DFT results

At the r²SCAN level, KCrHfS4 (Pm, no. 6) shows a K-site Vzz of -2.49 ×10²¹ V/m², an asymmetry parameter of the electric field gradient at K of 0.42, an absolute value of the nuclear quadrupole coupling constant of potassium of 3.63 MHz, a position of the highest-frequency peak in the potassium NQR spectrum of 1.87 MHz, a Cr-site Vzz of 1.26 ×10²¹ V/m² and an asymmetry parameter of the electric field gradient at Cr of 0.76. At the r²SCAN+rVV10 level, BaYTe2F (P4/mmm, no. 123) shows a Ba-site Vzz of 2.29 ×10²¹ V/m², an asymmetry parameter of the electric field gradient at Ba of 0.00, an absolute value of the nuclear quadrupole coupling constant of barium of 13.1 MHz, a position of the highest-frequency peak in the barium NQR spectrum of 6.54 MHz, an Y-site Vzz of -8.80 ×10²¹ V/m² and an asymmetry parameter of the electric field gradient at Y of 0.00. According to r²SCAN, LiBaGe2 (Pnma, no. 62) has a ħΩ_p of 2.9 eV, an rms Fermi velocity of 0.64 ×10⁶ m/s, a ħω_ln of 15 meV, an Allen–Dynes root-mean-square phonon frequency ω2 of 20 meV, a λ⟨ω²⟩ of 86 meV² and an energy below which phonons contribute 50% of the EPC constant λ of 13 meV. At the r²SCAN level, the ErS/ZnO(10-10) contact shows an interface energy of -2.91 J/m2. At the DD-RSH-CAM level, Ga_i in Sr5Ga6O14 (P2_1/c, no. 14) shows a charge-state transition level (+3/+1) referenced to the VBM of 4.28 eV and a charge-state transition level (+3/+1) under the CBM of 2.35 eV. According to r²SCAN, LaPd2Sn2 (P2_1/m, no. 11) has a λ at the reflectance dip of 450 nm and a dip reflectance of 31 %. According to r²SCAN, Ba3Sc2H2O5 (I4/mmm, no. 139) has a hole effective mass in the ab plane of 1.5 m_e and a m*h,∥c of 12 m_e. At the r²SCAN level, B on Si's site next to Sb on Si's site in diamond cubic Si (Fd-3m) shows a pair binding energy (B_Si^-1 + Sb_Si^+1 -> (B_Si–Sb_Si)^0, energy released on pairing) of 0.56 eV. At the r²SCAN+rVV10 shifted to the HSE06 gap level, C12H7CuF5N (P-1, no. 2) shows a static refractive index n(0) of 1.76, a high-frequency dielectric constant ε∞ of 3.11, a real part of the complex refractive index at 589 nm of 1.82, a long-wavelength refractive-index anisotropy of 0.375, a refractive-index anisotropy at 589 nm of 0.414 and an Abbe coefficient of 18. At the r²SCAN level, AgSbS2 (Pnma, no. 62) shows an effective mass of electrons along the crystallographic b axis of 0.17 m_e, an electron mass parallel to the a-axis of 1.4 m_e and a me* along c of 1.9 m_e. At the PBEsol level, the (010) facet of ScNbO4 (C2/c, no. 15) (film 15.7 angstroms in thickness) (remark: doubtful: the cells may differ in a second way, such as a distortion that only some of them made, so their differences needn't come from the stated change) shows a surface electron affinity χ of 3.55 eV. According to r²SCAN, Ni8Al (I4/mmm) has a bare conduction-electron plasma energy Ep of 5.53 eV, a lowest bare plasma energy over all polarisations of 5.47 eV, a plasmonic figure of merit −ε′/ε″ at 633 nm of 0.46, a total solar absorptance of an opaque surface of 30 %, a daylight transmission at 10 nm thickness of 21 % and an avg. Im ε_inter for λ from 800 to 2500 nm of 42.